Experimentally, HfGeS (P4/nmm) has a density of 9.09 g/cm³ (tetragonal, X-ray density). HfGeS [P4/nmm] was studied in DFT (r2SCAN), where its density ρ equals 9.02 g/cm3, its decomposition energy (negative if stable) equals -46 meV atom⁻¹, its cohesive energy equals 5.58 eV per atom and its DOS(EF) equals 0.13 per eV per atom.